* wurtz-stannite Li2CdGeS4: HSE electronic dielectric constant 4.39, refractive index (RI) 2.10, birefringence magnitude 0.107, sub-gap reflectivity R 0.125, electronic dipole polarizability 21.6 Å³ per formula unit
* Cs2Ag2TiS4 [#132]: r²SCAN and r²SCAN+rVV10 electronic dielectric constant 4.65, ionic dielectric constant 2.82, refractive index (RI) 2.16, birefringence magnitude 0.187, sub-gap reflectivity R 0.134, electronic dipole polarizability 32.1 Å³ per formula unit
* CsEuBr3 (cesium europium tribromide) [#62]: HSE electronic dielectric constant 2.92, refractive index (RI) 1.71, birefringence magnitude 0.011, sub-gap reflectivity R 0.069, electronic dipole polarizability 18.2 Å³ per formula unit
* Na2Zn(SO4)2·4H2O [#14]: HSE electronic dielectric constant 2.26, refractive index (RI) 1.50, birefringence magnitude 0.002, sub-gap reflectivity R 0.041, electronic dipole polarizability 17.3 Å³ per formula unit; vs experiment: refractive index 1.508 (at 589 nm, least principal value)
* DyBi2O4Cl [#123]: HSE electronic dielectric constant 4.86, refractive index (RI) 2.20, birefringence magnitude 0.143, sub-gap reflectivity R 0.141, electronic dipole polarizability 17.9 Å³ per formula unit
* InVO2(SeO3)2 [#6]: HSE electronic dielectric constant 3.79, refractive index (RI) 1.95, birefringence magnitude 0.364, sub-gap reflectivity R 0.103, electronic dipole polarizability 19.4 Å³ per formula unit
* hexagonal dilithium peroxide [#194]: PBE0 electronic dielectric constant 2.66, lowest optical phonon frequency at Γ 129 cm⁻¹, wavenumber of the highest vibrational mode at the Brillouin zone center with TO–LO splitting 909 cm⁻¹
* InZrF5 [#14]: r²SCAN electronic dielectric constant 3.22, refractive index (RI) 1.80, birefringence magnitude 0.057, sub-gap reflectivity R 0.081, electronic dipole polarizability 10.8 Å³ per formula unit, highest longitudinal-optic (LO) polar mode frequency 585 cm⁻¹
* Fe5O8 [#12]: r²SCAN+U and HSE06 electronic dielectric constant 5.97, ionic dielectric constant 10.9, refractive index (RI) 2.44, birefringence magnitude 0.253, sub-gap reflectivity R 0.176, electronic dipole polarizability 20.9 Å³ per formula unit
* cubic titanium diphosphate [#205]: r²SCAN electronic dielectric constant 3.43, ionic dielectric constant 10.2, refractive index (RI) 1.85, birefringence magnitude 0.000, sub-gap reflectivity R 0.089, electronic dipole polarizability 14.4 Å³ per formula unit
* Ba2Zn3As2O2 [#139]: r²SCAN electronic dielectric constant 8.60, ionic dielectric constant 13.9, refractive index (RI) 2.93, birefringence magnitude 0.184, sub-gap reflectivity R 0.241, electronic dipole polarizability 29.6 Å³ per formula unit
* RbAu3Se2 [P-3m1]: r²SCAN and r²SCAN+rVV10 electronic dielectric constant 6.59, ionic dielectric constant 2.67, refractive index (RI) 2.57, birefringence magnitude 0.368, sub-gap reflectivity R 0.193, electronic dipole polarizability 25.9 Å³ per formula unit
* CsCl-type caesium auride: r²SCAN electronic dielectric constant 5.10, ionic dielectric constant 3.44, refractive index (RI) 2.26, birefringence magnitude 0.000, sub-gap reflectivity R 0.149, electronic dipole polarizability 10.8 Å³ per formula unit
* YSeS [#71]: HSE electronic dielectric constant 6.74, refractive index (RI) 2.60, birefringence magnitude 0.316, sub-gap reflectivity R 0.197, electronic dipole polarizability 11.3 Å³ per formula unit
* NaAl(CO3)(OH)2 (sodium aluminum hydroxycarbonate) [#74]: HSE electronic dielectric constant 2.31, refractive index (RI) 1.52, birefringence magnitude 0.123, sub-gap reflectivity R 0.043, electronic dipole polarizability 7.07 Å³ per formula unit; vs experiment: refractive index 1.53 (dawsonite)
* In3GaP4 [#215]: r²SCAN electronic dielectric constant 9.72, ionic dielectric constant 2.82, refractive index (RI) 3.12, birefringence magnitude 0.000, sub-gap reflectivity R 0.265, electronic dipole polarizability 34.5 Å³ per formula unit